DFT results

CuBa2TeO6 in C2/m / r²SCAN / separation of the two highest valence bands in the VBM spin channel 0.09 eV
RaLiB3S6 in Cc / r²SCAN / energy above hull (E_hull) 5 meV/atom / E_coh per atom 4.63 eV per atom / density 2.96 g/cm3 / formation energy E_f calculated with spin–orbit coupling (SOC) -1.050 eV per atom
CuCe3SiS7 in P6_3 / r²SCAN / total magnetic moment per atom 0.25 μ_B/atom
amorphous 83SiO2-10.5P2O5-6.4Li2O (mol%) / r²SCAN+rVV10 (remark: a learned potential made the glass) / optical relative permittivity ε_opt 2.17 / relative permittivity εr (static) 4.30
CaSrSi in Pnma / strained cells' levels (r²SCAN, without spin-orbit coupling) / hole deformation potential Ξh 3.0 eV
Mg3Si2O5(OH)4 in P31m / r²SCAN+rVV10 and r²SCAN / highest thickness-shear piezoelectric coupling K² 3.8 % / highest e31,f under substrate clamping 0.26 C/m² / energy-harvesting figure of merit FOM_max 1.3 GPa
La2AlCd in P4/mmm / HISS / calculated band gap 0.00 eV
AgH2PO4 in Fdd2 / r²SCAN (remark: doubtful) / reciprocal of the direction-averaged inverse hole effective mass 4.415 m₀
tin monosulfide (SnS) in Fddd / r²SCAN+rVV10 / ⟨V_Bader⟩(Sn) 23.0 Å^3 / ⟨V_Bader⟩(S) 26.4 Å^3
Na5RhO5 in C2/m / r²SCAN / V/N 12.6 Å³/atom
BaSrNCl in R3m, (11-20) surface, 3.9 Å film / r²SCAN+D4+SOC / surface ionization energy 2.46 eV
TlPd2Pm in Fm-3m / r²SCAN / E_f -0.65 eV per atom
C38H32O4Si4 in P-1 / r²SCAN+rVV10 / energy above hull (E_hull) 150 meV/atom / E_coh per atom 5.34 eV per atom / density 1.44 g/cm3
RuTi12Zr3Ba16O48 in P1 / HSEsol / V/N 12.8 Å³/atom
amorphous B30C56N14 (2.801 g/cm3) / r²SCAN+rVV10 (remark: a learned potential made the glass) / constant-volume specific heat (harmonic approximation, 100 K) 0.104 J/(g K) / constant-volume specific heat (harmonic approximation, 150 K) 0.255 J/(g K) / constant-volume specific heat (harmonic approximation, 200 K) 0.435 J/(g K) / constant-volume specific heat (harmonic approximation, 250 K) 0.622 J/(g K) / constant-volume specific heat (harmonic approximation, 300 K) 0.800 J/(g K) / constant-volume specific heat (harmonic approximation, 400 K) 1.11 J/(g K)
Cs2LiYB6H24 in Fm-3 / HSE06 / electronic dielectric constant 2.78 / index of refraction 1.67 / birefringence 0.000 / normal-incidence reflectance below the band gap 0.062 / electronic part of the polarisability (αel) 30.3 Å³ per formula unit
Cu3InCr8S16 in R3m / r²SCAN / closest Cu–S contact distance 2.26 Å / closest Cr–S contact distance 2.37 Å / closest In–S contact distance 2.43 Å
ZnAu6La2 in P-3m1 / r²SCAN / average imaginary part of the interband relative permittivity (800–2500 nm) 38
Zn2AgLa in R-3m / HSE06 / near-Fermi-level density of states (DOS, window half-width ≈ 0.2 eV) 0.748 states/eV per atom / Fermi velocity averaged over the Fermi surface 5.115 10⁵ m/s
In3Rh2 in P-3m1 / r²SCAN / total magnetic moment per atom 0.00 μ_B/atom
coesite (SiO2) in C2/c, holes / HSE06+SOC / max. power factor/τ (T = 300 K) 10 ×10¹⁰ W/(m K² s) / max. power factor/τ (T = 600 K) 19 ×10¹⁰ W/(m K² s) / max. power factor/τ (T = 900 K) 23 ×10¹⁰ W/(m K² s)
LaTe2S in Cmcm, 2D form, 1 monolayer / r²SCAN+D4 (remark: doubtful) / work function Φ 4.90 eV
Ga5Ir6Mn in Immm / r²SCAN / bulk modulus 243 GPa
La3V2N6 in I4/mmm, dilute O solute on N's site / r²SCAN (remark: with a chemical potential of -1.93 eV for the replaced atom) / E_sol relative to the pure solute element -4.99 eV